## 2H-LiTaS2 (space group P63/mmc)
PBEsol results
conventional cell volume (Z = 2): 123.0 Å³